Calculated properties

Task: estimate the r2SCAN+rVV10 result for RbMnSbSe3 (space group Cmc2_1).
Answer: cell volume V 695.8 Å³, number of atoms in the cell 24 and volume per atom 28.99 Å³

Q: What does r2SCAN+rVV10 give for C10H18P2Sn (space group C2/c)?
A: The unit cell volume is 1213 Å³ and the number of formula units Z is 4.

Task: estimate the r²SCAN result for SrGeO3 (space group P2_1/c).
Answer: cell volume 314.6 Å³ and number of atoms in the cell 20

Task: estimate the GGA-PBEsol result for MgCd3Se4 (space group P-43m).
Answer: cell volume 221.9 Å³ and number of formula units Z 1